Computed values

rhombohedral KTlO<sub>2</sub> [R3m, #160] by PBEsol => volume of the unit cell (hexagonal axes) 189.3 Å³, number of atoms in the cell 12, volume per atom 15.77 Å³
ZnMn2O4 [Cm] by r²SCAN+U => volume of the unit cell (Z = 4) 302.1 Å³, volume per atom 10.79 Å³
Bi2O3 [Fd-3m] by r²SCAN+D3(BJ) => volume of the unit cell 1399 Å³, number of formula units Z 16
orthorhombic In<sub>2</sub>AlAsSb<sub>2</sub> [Imm2, #44] by LDA => volume of the unit cell (12 atoms) 350.6 Å³
orthorhombic BiSbS<sub>2</sub>F<sub>2</sub> [Pmn2<sub>1</sub>, #31] by SCAN+rVV10 => volume of the unit cell 221.6 Å³, number of formula units Z 2
rhombohedral TiRuNiSi<sub>3</sub> [R3m, #160] by PBEsol => volume of the unit cell (hexagonal axes) 261.1 Å³, number of formula units Z 3
orthorhombic MgIr<sub>3</sub> [Imm2, #44] by SCAN => volume of the unit cell (Z = 2) 110.3 Å³
HfOSe [P213] by rev-vdW-DF2 => volume of the unit cell 195.4 Å³, number of atoms in the cell 12
cubic Ca<sub>2</sub>BiTaO<sub>6</sub> [Fm-3m, #225] by HSE06 => volume of the unit cell (Z = 4) 601.2 Å³, volume per atom 15.03 Å³
orthorhombic Cu<sub>2</sub>ZnPbS<sub>2</sub>Se<sub>2</sub> [Fmm2, #42] by HSE06 => volume of the unit cell 716.2 Å³, number of formula units Z 4
tetragonal Sr<sub>2</sub>La<sub>2</sub>Cu<sub>3</sub>O<sub>10</sub> [I4/mmm, #139] by r²SCAN => volume of the unit cell 407.7 Å³, number of atoms in the cell 34
monoclinic C<sub>5</sub>H<sub>11</sub>N<sub>3</sub>S [P2<sub>1</sub>/c, #14] by r²SCAN+rVV10 => volume of the unit cell (80 atoms) 717.6 Å³, volume per atom 8.970 Å³